Computed values

Q: What does SevenNet-l3i5 (machine-learned potential) give for rhombohedral Bi1 Li2 Nb1 O6 [R3̄]?
A: The unit cell volume (hexagonal axes, 30 atoms) is 352.0 Å³.

Task: estimate the r2SCAN meta-GGA result for triclinic Ag1 Mo1 O6 Ti1 [P1].
Answer: volume of the conventional unit cell (9 atoms) 108.6 Å³ and volume per atom 12.07 Å³

Q: What does DFT (PBEsol) give for tetragonal Al2 Ni3 Ta1 [P4/mmm]?
A: The cell volume is 74.41 Å³ and the number of atoms in the cell is 6.

Q: What does r2SCAN meta-GGA give for orthorhombic F5 Hg4 Na1 [Pmn2₁]?
A: The cell volume V (Z = 2) is 344.2 Å³.

Task: estimate the RPBE+D3 result for AlBP2 [P-4m2].
Answer: unit-cell volume (Z = 1) 63.43 Å³

Task: estimate the DFT (PBE) result for tetragonal Nb1 O6 Sr2 Ti1 [P4/mmm].
Answer: unit cell volume 128.9 Å³ and number of atoms in the cell 10

Task: estimate the r2SCAN+U result for monoclinic Fe1 O1 [C2/m].
Answer: unit cell volume (Z = 8) 165.0 Å³ and volume per atom 10.31 Å³

Q: What does PET-OMAD-S (machine-learned potential) give for orthorhombic K2 S3 [Pnma]?
A: The unit cell volume (Z = 4) is 522.7 Å³.

Task: estimate the r2SCAN meta-GGA result for BaIr2As2 [I4/mmm].
Answer: cell volume V 215.0 Å³ and number of formula units Z 2

Task: estimate the r2SCAN meta-GGA result for trigonal Hf2 Re3 W3 Y1 [P3̄m1].
Answer: unit cell volume 326.7 Å³ and number of atoms in the cell 18

Q: What does DFT (PBEsol) give for tetragonal Al1 La2 Ni1 O6 [P4/mmm]?
A: The cell volume V is 108.1 Å³ and the number of formula units Z is 1.

Task: estimate the r2SCAN meta-GGA result for tetragonal C4 Ta4 W1 [I4/m].
Answer: conventional cell volume (Z = 2) 214.0 Å³

Task: estimate the r2SCAN meta-GGA result for tetragonal Ag2 Ba1 Cl8 [I422].
Answer: unit cell volume 643.4 Å³ and number of atoms in the cell 22

Q: What does r2SCAN+D4 give for BaCaAu2 [P4/mmm]?
A: The cell volume V (4 atoms) is 107.9 Å³ and the volume per atom is 26.97 Å³.

Q: What does PET-OMat-S+D3(BJ) (machine-learned potential) give for monoclinic Se2 Te1 [C2]?
A: The unit-cell volume is 161.1 Å³, the number of formula units Z is 2 and the volume per atom is 26.85 Å³.

Task: estimate the r2SCAN+U result for Ni15VSi8O32 [Cm].
Answer: cell volume (112 atoms) 1055 Å³

Q: What does MACE-MPA-0 (machine-learned potential) give for orthorhombic Al1 Hf2 Li1 O6 [Pmm2]?
A: The volume of the unit cell (Z = 1) is 129.0 Å³.

Q: What does PET-OMAD-S (machine-learned potential) give for trigonal Hf2 N1 [P3̄m1]?
A: The conventional cell volume is 45.35 Å³ and the number of atoms in the cell is 3.

Task: estimate the rev-vdW-DF2 result for trigonal Hf1 S4 Ta2 Te2 [P3m1].
Answer: unit cell volume 199.3 Å³ and number of formula units Z 1

Q: What does DFT (PBEsol) give for Ti2MoAl3 [Cmmm]?
A: The volume of the unit cell (12 atoms) is 184.6 Å³ and the volume per atom is 15.39 Å³.

Task: estimate the r2SCAN+rVV10 result for tetragonal Cs1 Pb2 Pt5 Ti1 [P4/mmm].
Answer: volume of the conventional unit cell 202.6 Å³ and number of atoms in the cell 9

Task: estimate the HSE06 hybrid DFT result for BiCrO3 [Pnma].
Answer: volume of the conventional unit cell (20 atoms) 230.8 Å³

Q: What does vdW-DF2 give for monoclinic I1 Sb1 Te1 [C2/m]?
A: The cell volume V (12 atoms) is 499.9 Å³.

Q: What does PET-OMAD-S (machine-learned potential) give for orthorhombic S3 Se1 Zn4 [Amm2]?
A: The cell volume is 319.6 Å³, the number of formula units Z is 2 and the volume per atom is 19.97 Å³.

Task: estimate the r2SCAN meta-GGA result for rhombohedral B2 Ca3 Ni7 [R3̄m].
Answer: volume of the unit cell (hexagonal axes, 36 atoms) 475.2 Å³ and volume per atom 13.20 Å³

Task: estimate the PET-OMat-S+D3(BJ) (machine-learned potential) result for BiSbTe3 [R3m].
Answer: cell volume (hexagonal axes, 15 atoms) 493.5 Å³

Q: What does r2SCAN meta-GGA give for orthorhombic O7 P2 Zr1 [Pnnm]?
A: The volume of the unit cell is 313.8 Å³ and the number of formula units Z is 2.

Q: What does r2SCAN meta-GGA give for orthorhombic O5 P1 Rb1 Ti1 [Pna2₁]?
A: The volume of the conventional unit cell (Z = 8) is 892.8 Å³.

Task: estimate the MACE-MPA-0 (machine-learned potential) result for trigonal ordered CdBeS₁.₅Te₀.₅ [P3m1].
Answer: cell volume (8 atoms) 172.5 Å³

Q: What does r2SCAN meta-GGA give for orthorhombic B4 Ni1 Zr1 [Pbam]?
A: The cell volume V is 212.9 Å³, the number of formula units Z is 4 and the volume per atom is 8.870 Å³.

Task: estimate the r2SCAN+rVV10 result for monoclinic Fe1 I1 Mn1 Se2 [P2₁/c].
Answer: cell volume V (20 atoms) 504.2 Å³

Task: estimate the PBE+D3(BJ) result for chalcopyrite ZnGeAs₂ [I4̄2d].
Answer: unit cell volume 364.7 Å³ and number of atoms in the cell 16